Computed values

- terbium chromite in Pnma, no. 62: r²SCAN+U centroid of the Tb-projected phonon DOS 137 1/cm, centroid of the Cr-projected phonon DOS 330 1/cm, centroid of the O-projected phonon DOS 449 1/cm
- CaRhRuO6 in P-31c, no. 163: DFT-r2SCAN centroid of the Ca-projected phonon DOS 177 1/cm, centroid of the Rh-projected phonon DOS 239 1/cm, centroid of the Ru-projected phonon DOS 239 1/cm, centroid of the O-projected phonon DOS 420 1/cm
- half-Heusler HfNiSi: DFT-r2SCAN centroid of the Hf-projected phonon DOS 139 1/cm, centroid of the Ni-projected phonon DOS 229 1/cm, centroid of the Si-projected phonon DOS 311 1/cm
- CoPdTeO6 in P-31c: r²SCAN+U centroid of the Co-projected phonon DOS 177 1/cm, centroid of the Pd-projected phonon DOS 278 1/cm, centroid of the Te-projected phonon DOS 249 1/cm, centroid of the O-projected phonon DOS 481 1/cm
- In4S3 in Pnnm, no. 58: r²SCAN+rVV10 centroid of the In-projected phonon DOS 98 1/cm, centroid of the S-projected phonon DOS 214 1/cm
- NaBa3TaS6 in R-3c, no. 167: r²SCAN+rVV10 centroid of the Na-projected phonon DOS 159 1/cm, centroid of the Ba-projected phonon DOS 89 1/cm, centroid of the Ta-projected phonon DOS 111 1/cm, centroid of the S-projected phonon DOS 217 1/cm
- FeAlF6 in R-3, no. 148: r²SCAN+U centroid of the Fe-projected phonon DOS 287 1/cm, centroid of the Al-projected phonon DOS 453 1/cm, centroid of the F-projected phonon DOS 332 1/cm
- cobalt sulfarsenide in P213, no. 198: DFT-r2SCAN centroid of the Co-projected phonon DOS 262 1/cm, centroid of the As-projected phonon DOS 214 1/cm, centroid of the S-projected phonon DOS 327 1/cm